DFT results

Task: estimate the r²SCAN result for Ca₃Ni₄Si₄(1 0 0) surface (I-43m) (terminated by half a layer of Ca, with 2 Ni beneath).
Answer: work function 2.37 eV